Computed values

We ran LDA on CdSr2RhO5 in Immm, orthorhombic and found that its conventional cell volume is 244.5 Å³ and its number of atoms in the cell is 18.

When SnSi11 in Pmm2, orthorhombic is calculated with LDA, the conventional cell volume (Z = 1) is 248.3 Å³ and the volume per atom is 20.69 Å³.

When Pt2CuAl in P4/mmm is calculated with r²SCAN, the conventional cell volume (4 atoms) is 55.02 Å³ and the volume per atom is 13.75 Å³.

We ran HISS on TiPtAg in P4/nmm, tetragonal and found that its conventional cell volume is 97.09 Å³ and its number of formula units Z is 2.

When NpAu2Ge2 in I4/mmm, tetragonal is calculated with r²SCAN, the conventional cell volume is 202.5 Å³, the number of atoms in the cell is 10 and the volume per atom is 20.25 Å³.

When tau-V2Co21B6 is calculated with PBE, the conventional cell volume (116 atoms) is 1124 Å³.

We ran PET-MAD-S 1.6 (machine-learned potential) on ordered In0.75Ga0.25Te0.5Se0.5 in C2, monoclinic and found that its conventional cell volume (16 atoms) is 487.2 Å³.

When Sr3BaHF7 in Amm2 is calculated with SevenNet-0 (machine-learned potential), the conventional cell volume (Z = 2) is 424.4 Å³.

We ran MACE-MPA-0 (machine-learned potential) on La2FeAlO6 in Fm-3m, cubic and found that its conventional cell volume (Z = 4) is 465.0 Å³.

We ran SCAN on macedonite (PbTiO3) and found that its conventional cell volume (Z = 1) is 63.09 Å³.

When Sr2SbF in I-42d, tetragonal is calculated with r²SCAN, the conventional cell volume is 464.0 Å³, the number of formula units Z is 4 and the volume per atom is 29.00 Å³.

When Na4Y2ScInSe8 in C2/m, monoclinic is calculated with r²SCAN, the conventional cell volume (32 atoms) is 786.1 Å³ and the volume per atom is 24.57 Å³.